{"compound": "Pd2Y3Si3", "space_group": "Cmcm", "system": "dilute P impurity", "method": "r2SCAN meta-GGA", "remark": "it replaces Si", "heat of solution at saturation [eV]": 0.81, "change of volume [Å³ per solute atom]": -2.7}